SrRhNiGa2 [I-4m2] | GGA-PBEsol | lowest zone-center optical phonon frequency (negative if imaginary) 107.5 1/cm | phonon-limited in-plane resistivity ρab at 300 K 25.56 μΩ cm | c-axis ρe-ph at 300 K 12.29 μΩ cm | λe-ph 0.378 | mean free path le of conduction electrons at 300 K 10.05 nm
Ca2Si2Sb3P [C2] | r²SCANh | formation energy per atom -0.49 eV per atom
Pd5CdS [P4/mmm] | r²SCAN | net magnetic moment μ 0.00 μB per atom
LiRaYS3 [Cmcm] | HSE | theoretical Eg (direct) 3.06 eV | theoretical Eg^SOC 2.80 eV | theoretical smallest direct gap including spin–orbit coupling (SOC) 3.06 eV
MgInAlTe4 [I-4], substitutional Li on the Mg site (LiMg) | r²SCAN+rVV10 with HSE06 band edges (remark: further charges may be stable) | ZPL (e⁻ capture at q = 0) 1.83 eV
double perovskite Ba2ScNbO6 [Fm-3m] | r²SCAN | E_above_hull 0.0 meV per atom | crystal binding energy relative to isolated atoms 6.58 eV per atom | crystal density 6.04 g/cc
NaLi2TlI4 [I-42m] | HSE | theoretical bandgap 3.95 eV
ScAgGa [P-6m2] | HSE | lowest zone-center optical phonon frequency (negative if imaginary) 93.53 1/cm
LaCo12B6 [R-3m] | r²SCAN | Vzz at the La nucleus 3.16 ×10²¹ V/m² | asymmetry parameter η of the La EFG tensor 0.00 | abs(CQ) for La 15.8 MHz | highest zero-field quadrupole resonance frequency of the La nuclei 3.38 MHz | Vzz at the B nucleus 0.66 ×10²¹ V/m² | asymmetry parameter η of the B EFG tensor 0.61
Eu4MgTi3O12 [P-1] | r²SCAN | Vzz at the Mg nucleus 0.28 ×10²¹ V/m² | asymmetry parameter η of the Mg EFG tensor 0.77 | abs(CQ) for Mg 1.37 MHz | highest zero-field quadrupole resonance frequency of the Mg nuclei 0.375 MHz
Cd3HgS2Te2 [R3m], Cl substituting for S (next to 4 Cd), 1 in 8 | HSE | theoretical largest Eg near the Fermi energy 0.372 eV | theoretical E_LUMO − E_HOMO 0.000 eV
ZrTiSi [I4/mmm] | PBEsol+DMFT | largest screened d-shell local moment in the paramagnetic phase 0.305 Bohr magnetons | max. d-shell μ_inst 1.660 Bohr magnetons | quasiparticle mass enhancement 1.221
CsTlRu2O8 [C2/m] | r²SCAN | Ru–O nearest-neighbor distance 1.72 Å | Tl–O nearest-neighbor distance 2.75 Å | Cs–O nearest-neighbor distance 3.09 Å
SrCaTeSe [R3m], Sr vacancy | DD-RSH-CAM | trap level Et − Ev (2−/1−) 0.75 eV | trap depth Ec − Et (2−/1−) 2.16 eV
RbGe3As3 [Pnma] | r²SCAN | bulk modulus K 15 GPa
ScMgRh4 [F-43m] | r²SCAN | elastic tensor component C11 254 GPa | elastic tensor component C12 142 GPa | elastic tensor component C44 97.8 GPa
Hf4AgZn [P4/mmm] | GGA-PBEsol | lowest zone-center optical phonon frequency (negative if imaginary) 63.97 1/cm | phonon-limited in-plane resistivity ρab at 300 K 40.20 μΩ cm | c-axis ρe-ph at 300 K 62.51 μΩ cm | λe-ph 0.406 | mean free path le of conduction electrons at 300 K 4.390 nm
TbTaO4 [C2/c] | r²SCAN (remark: 4f levels left out) | E_above_hull 0.0 meV per atom | crystal density 9.04 g/cc | ΔHf (incl. SOC) -3.555 eV per atom
K2AcBiS4 [P2/m] | r²SCAN+rVV10 | per-atom electron population of the occupied Ac(5f) states 0.5 | VBM-referenced center of mass of the occupied Ac 5f partial DOS -2.34 eV | per-atom electron population of the occupied S(3p) states 4.9 | VBM-referenced center of mass of the occupied S 3p partial DOS -1.26 eV
C10H8Br2CdCl2N2 [P21/c] | r²SCAN+rVV10 | shear modulus 5.6 GPa | Young's modulus E 15.1 GPa | Poisson ratio (ν) 0.35 | crystal density 2.58 g/cc | B 15.3 GPa | universal anisotropy factor AU 3.5
Sc5Ni2RhIn2 [P4/mbm] | r²SCAN | volume-normalized absorption cross section of a small nanosphere in water (400–700 nm) 16 μm²/μm³ | volume-normalized absorption cross section of a small nanosphere in water (700–1350 nm) 5.5 μm²/μm³
Ag2AuGa [P4/mmm] | r²SCAN | CIELAB lightness 91 | redness (a*) -1 | b* value 6 | C* value in CIELAB color space 6
CoNiPd2 [I4/mmm] | PBEsol+DMFT at 600 K with a fixed double counting, paramagnetic | energy gap from paramagnetic DMFT 0.0 eV | largest unscreened (instantaneous) local moment along one axis within DMFT 1.99 Bohr magnetons | maximum persistent local moment μ_loc (one Cartesian component, paramagnetic DMFT) 1.84 Bohr magnetons
Gd3AlO6 [Cmc21], (110) surface plane, outermost layer O, subsurface Gd, O and Al | r²SCAN | offset of occupied surface levels above the VB edge 0.18 eV | lowest empty surface level below the bottom of the conduction band 0.64 eV | mean tensile surface stress (τ11 + τ22)/2 0.2 N/m
K6InTe4Cl [P63mc] | r²SCAN and r²SCAN+rVV10 (remark: signs depend on the cell's orientation) | r33 -5.38 pm/V | r51 0.97 pm/V | r13 -0.60 pm/V
Rb3CePu2Se6 [C2/m] | r²SCAN+rVV10 | formation energy per atom -1.89 eV per atom
ordered YTe0.2Se0.8 [C2/m] | r²SCAN+rVV10 | elastic tensor component C46 -28.1 GPa
MoInSn [Fddd] | r²SCAN | DOS at EF 0.48 per eV per atom
TbMoB4 [Pbam] | r²SCAN (remark: without LO-TO splitting) | top zone-centre optical mode 865 1/cm
Pr3NbO4Cl6 [P63/m] | r²SCAN | electron band mass 1.60 m_0
MgCd2Te3 [Cc] | r²SCAN with spin–orbit coupling | conductivity-to-relaxation-time ratio (undoped, most conductive direction, 900 K) 0.00026 ×10¹⁸ per Ω m s | undoped electrical conductivity over relaxation time along the second principal axis at 900 K 0.00026 ×10¹⁸ per Ω m s | smallest principal value of intrinsic σ/τ at 900 K 0.00025 ×10¹⁸ per Ω m s
orthorhombic WTe2, at 600 kelvin | r²SCAN+rVV10 | phonon frequency below which 50% of the heat is carried 41 1/cm | phonon frequency below which 90% of the heat is carried 90 1/cm